DFT results

Crystal, Space group, Functional, Result
intermetallic CaMg3, "P63/mmc, #194", PET-OMAD-S (machine-learned potential), cell volume V (8 atoms) 208.1 Å³; volume per atom 26.01 Å³
intermetallic HfV6Rh, "P4/mmm, #123", DFT-r2SCAN, cell volume V 116.9 Å³; number of formula units Z 1; volume per atom 14.61 Å³
ordered In3Se0.5S0.5, "P2/m, #10", DFT-PBEsol, cell volume V 202.0 Å³; number of atoms in the cell 8
VOs, Pm-3m, PET-OMat-S (machine-learned potential), cell volume V (2 atoms) 27.61 Å³